Simulation summary

Formula & Space group & Method & Remark & Result \\
\hline
trigonal IrFeBaO$_6$ & #149 & r2SCAN+U & - & conventional cell volume (Z = 1) 134.3 Å³ \\
alpha-quartz SiO2 & P3121 & PBE & - & conventional cell volume 120.4 Å³; number of formula units Z 3 \\
cubic nickel disilicide (NiSi$_2$) & #225 & PBEsol & - & conventional cell volume 156.5 Å³; number of atoms in the cell 12 \\
orthorhombic Zn$_9$Cu$_2$Y$_3$ & #71 & r2SCAN & - & conventional cell volume 476.6 Å³; number of atoms in the cell 28; volume per atom 17.02 Å³ \\
rhombohedral SnZr$_2$Hf$_2$Se$_{10}$ & #166 & MACE-MPA-0 (machine-learned potential) & doubtful: it relaxed to a cell whose proportions differ from the given one's by over 8% & conventional cell volume (hexagonal axes) 1037 Å³; number of formula units Z 3; volume per atom 23.03 Å³ \\
monoclinic PbPdNd$_2$ & #14 & r2SCAN & - & conventional cell volume 1326 Å³; number of formula units Z 12; volume per atom 27.63 Å³ \\
tetragonal Ni$_{12}$MnSb$_3$ & #123 & r2SCAN & - & conventional cell volume (Z = 1) 196.0 Å³ \\
rhombohedral MgK$_2$Rb$_2$P$_2$ & #166 & PBEsol & - & conventional cell volume (hexagonal axes) 792.1 Å³; number of atoms in the cell 21 \\
Ca2Ag3La & P4/mmm & LDA & - & conventional cell volume 143.5 Å³; number of formula units Z 1 \\
tetragonal SnCuNi$_2$ & #123 & OFR2 & - & conventional cell volume (Z = 1) 51.28 Å³ \\
triclinic C$_{11}$H$_{16}$ClNO$_2$ & #2 & r2SCAN+rVV10 & - & conventional cell volume (62 atoms) 548.7 Å³ \\
rhombohedral Al$_6$BAs$_7$ & #160 & PBEsol & - & conventional cell volume (hexagonal axes, Z = 3) 909.2 Å³ \\
rhombohedral IrCo$_3$Ti$_2$ & #166 & r2SCAN & - & conventional cell volume (hexagonal axes) 231.2 Å³; number of atoms in the cell 18; volume per atom 12.84 Å³ \\
tetragonal Mo$_2$WZrSi$_8$ & #123 & rev-vdW-DF2 & - & conventional cell volume 170.9 Å³; number of atoms in the cell 12 \\
Pb3SiGe4 & P-43m & r2SCAN+SOC & - & conventional cell volume (Z = 1) 230.0 Å³ \\
TmNi2Ge2 & No. 139 & r2SCAN & - & conventional cell volume (Z = 2) 155.2 Å³ \\